Calculated properties

| formula | space group | theory | result | measured |
|---|---|---|---|---|
| FrLi₃Po₂ | C2/m | r2SCAN+rVV10 | distance to the convex hull 10 meV per atom; density 5.64 g cm⁻³; formation energy E_f calculated with spin–orbit coupling (SOC) -0.944 eV atom⁻¹ | - |
| TlMnNpCl₆ | P3̄1c | r2SCAN+U+rVV10 | distance to the convex hull 82 meV per atom; density 4.31 g cm⁻³; formation energy E_f calculated with spin–orbit coupling (SOC) -1.781 eV atom⁻¹ | - |
| Rb₂Li₂ZrTe₄ | C222 | r2SCAN+rVV10 | distance to the convex hull 9 meV per atom; atomization energy per atom 3.52 eV atom⁻¹; density 4.13 g cm⁻³; formation energy E_f calculated with spin–orbit coupling (SOC) -1.191 eV atom⁻¹ | - |
| BaAu2GeS4 | C2221 | r²SCAN | distance to the convex hull 0.0 meV per atom; atomization energy per atom 3.96 eV atom⁻¹; density 6.09 g cm⁻³; formation energy E_f calculated with spin–orbit coupling (SOC) -0.878 eV atom⁻¹ | - |
| strontium iron niobate (Sr₂FeNbO₆) | Fm3̄m | r2SCAN+U | distance to the convex hull 7 meV per atom; density 5.53 g cm⁻³ | - |
| CaGaNbO₅ | C2/c | r²SCAN | distance to the convex hull 29 meV per atom; atomization energy per atom 6.02 eV atom⁻¹; density 4.53 g cm⁻³ | - |
| Rb2LiCl3 | Cmcm | r2SCAN+rVV10 | distance to the convex hull 2 meV per atom; atomization energy per atom 3.43 eV atom⁻¹; density 2.88 g cm⁻³ | - |
| AuGeP | R3m | r²SCAN | distance to the convex hull 52 meV per atom; atomization energy per atom 3.69 eV atom⁻¹; density 7.63 g cm⁻³; formation energy E_f calculated with spin–orbit coupling (SOC) -0.119 eV atom⁻¹ | - |
| Li₂Cd₂SbP | R3m | r²SCAN | distance to the convex hull 35 meV per atom; atomization energy per atom 2.36 eV atom⁻¹; density 4.97 g cm⁻³; formation energy E_f calculated with spin–orbit coupling (SOC) -0.491 eV atom⁻¹ | - |
| barium hexafluororhodate(IV) (BaRhF₆) | Fm3̄m | r²SCAN | distance to the convex hull 95 meV per atom; atomization energy per atom 4.26 eV atom⁻¹; density 3.25 g cm⁻³ | - |
| silicon (Si) | Cmcm | r²SCAN | distance to the convex hull 130 meV per atom; atomization energy per atom 4.54 eV atom⁻¹; density 2.00 g cm⁻³ | Si (Fd-3m): cohesive energy = 4.62 eV per atom; Si (cubic, Fd-3m): density = 2.328 g/cm³ (300 K) |
| CsK2HgBr5 | Immm | r2SCAN+rVV10 | distance to the convex hull 36 meV per atom; atomization energy per atom 2.70 eV atom⁻¹; density 4.11 g cm⁻³; formation energy E_f calculated with spin–orbit coupling (SOC) -1.498 eV atom⁻¹ | - |
| C₁₃H₁₅N₃S | Cc | r2SCAN+rVV10 | distance to the convex hull 220 meV per atom; atomization energy per atom 4.77 eV atom⁻¹; density 1.39 g cm⁻³ | - |
| β-glycine (Gly) | - | r2SCAN+rVV10 | distance to the convex hull 91 meV per atom; atomization energy per atom 4.40 eV atom⁻¹; density 1.68 g cm⁻³ | - |
| HgCdIn₂I₄ | C2/m | r2SCAN+rVV10 | distance to the convex hull 23 meV per atom; atomization energy per atom 2.15 eV atom⁻¹; density 6.30 g cm⁻³; formation energy E_f calculated with spin–orbit coupling (SOC) -0.483 eV atom⁻¹ | - |
| Sr2Co(OH)6 | P21/c | r2SCAN+U | distance to the convex hull 0.0 meV per atom; density 3.90 g cm⁻³ | - |